First-principles data

With DFT-r2SCAN, we obtain for YCuIn5 (P4/mmm) an elastic constant (C11) of 99.0 GPa, an elastic constant (C12) of 34.8 GPa, an elastic constant (C13) of 53.3 GPa, an elastic constant (C33) of 95.9 GPa, an elastic constant (C44) of 16.7 GPa and an elastic constant (C66) of 32.2 GPa.

Calculations on Cu6Zn2Al (C2/m) with DFT-r2SCAN yield an elastic constant (C44) of 75.7 GPa, an elastic constant (C55) of 37.3 GPa, an elastic constant (C66) of 87.1 GPa, an elastic constant (C15) of 45.2 GPa, an elastic constant (C25) of -6.6 GPa and an elastic constant (C35) of -36.1 GPa.

Calculations on Rh4Zn2SnSi (P4/mmm) with DFT-r2SCAN yield an elastic constant (C11) of 305 GPa, an elastic constant (C12) of 150 GPa, an elastic constant (C13) of 175 GPa, an elastic constant (C33) of 257 GPa, an elastic constant (C44) of 94.3 GPa and an elastic constant (C66) of 117 GPa.

With r2SCAN+U, we obtain for ErFe3(BO3)4 (R32) an elastic constant (C11) of 350 GPa, an elastic constant (C12) of 185 GPa, an elastic constant (C13) of 110 GPa, an elastic constant (C33) of 225 GPa, an elastic constant (C44) of 50.0 GPa and an elastic constant (C14) of 28.9 GPa.

Calculations on SrGeMoO5 (C2/c) with r2SCAN+U (remark: elastically unstable) yield an elastic constant (C46) of 18.4 GPa.

With r2SCAN+rVV10, we obtain for SrGe2F6 (C2/m) an elastic constant (C46) of -14.5 GPa.

Calculations on Zr2S3 (P21/m) with DFT-r2SCAN yield an elastic constant (C11) of 80.9 GPa, an elastic constant (C12) of 22.7 GPa, an elastic constant (C13) of 54.8 GPa, an elastic constant (C22) of 141 GPa, an elastic constant (C23) of 53.3 GPa and an elastic constant (C33) of 131 GPa.

With r2SCAN+rVV10, we obtain for C18H14N4O2 (P-1) an elastic constant (C44) of 6.3 GPa, an elastic constant (C55) of 7.9 GPa, an elastic constant (C66) of 10.6 GPa, an elastic constant (C14) of -2.5 GPa, an elastic constant (C15) of -0.3 GPa and an elastic constant (C16) of 5.6 GPa.